Calculated properties

compound	method	work of separation W_sep [J m-2]	shortest interatomic distance across the interface [Å]	potential step due to the interface dipole [eV]
CuGaO2(01-12)/PbSe(100) junction	r2SCAN+rVV10	0.700	2.69	0.572